Simulation summary

amorphous In87Ge13 oxide
functional: DFT-r2SCAN
remark: a learned potential made the glass
static dielectric constant: 14.6